GGA-PBE predicts that zincite (ZnO) (biaxially strained by -0.75% in the (0001) plane) has a hole mass (harmonic mean over directions) of 0.438 m_e. Measurements on unstrained ZnO (wurtzite, P63mc) find a hole mass of 0.59 m_e.
BLYP predicts that zinc-blende SiGe (+1% (001) biaxial strain, out-of-plane dimension fixed) has a hole mass (harmonic mean over directions) of 0.069 m_e, an energy relative to the unstrained cell of 1.980 meV/atom and a mean in-plane stress, positive in tension of 1.442 GPa.
GGA-PBE predicts that Ge$_{4}$S$_{2}$SeTe [Pm] (biaxially strained by -1% in the (001) plane) has a hole mass (harmonic mean over directions) of 0.541 m_e.
GGA-PBEsol gives ZnSiN$_{2}$ [P3m1] (+2% (10-10) biaxial strain, out-of-plane dimension fixed) a hole mass (harmonic mean over directions) of 0.549 m_e, an energy relative to the unstrained cell of 10.06 meV/atom and a mean in-plane stress, positive in tension of 8.088 GPa.
PBEsol+D3(BJ) predicts that zinc-blende AlP has a hole mass (harmonic mean over directions) of 0.342 m_e.
DFT-LDA gives LaBiAl$_{2}$O$_{6}$ [P4$_{2}$/mcm] a hole mass (harmonic mean over directions) of 1.235 m_e.
r²SCAN predicts that In3Al3SbP2As3 [P31m] has a hole mass (harmonic mean over directions) of 0.220 m_e, a shear modulus (Hill average) of 35.04 GPa, a Young's modulus (Hill average) of 89.42 GPa, a highest zone-centre vibration of the computed cell of 391.8 cm⁻¹, a Poisson's ratio (Hill average) of 0.276 and a Vickers hardness (empirical estimate) of 5.291 GPa.
r2SCAN+D3(BJ) gives I-AuBr [I41/amd] (+3.6% shear strain between [001] and [100]) a hole mass (harmonic mean over directions) of 0.470 m_e, an energy relative to the unstrained cell of 0.095 meV/atom and a shear stress of 0.025 GPa.